Calculations on an isolated sheet of trigonal SiH in #164 (2-layer-thick film) with rev-vdW-DF2 yield an energy of cleavage of 0.20 J m⁻².
Calculations on an isolated sheet of rhombohedral Bi$_{2}$Te$_{3}$ in #166 (3-layer-thick film) with DFT (LDA) yield an energy of cleavage of 0.30 J m⁻².
With r²SCAN+D3(BJ), we obtain for a sheet of Hf3Zr2S9Se in Cm (2 layers) an energy of cleavage of 0.34 J m⁻².
With PBE+D3(BJ), we obtain for an isolated sheet of rhombohedral In$_{2}$TeSe in #160 (3-layer-thick film) an energy of cleavage of 0.33 J m⁻².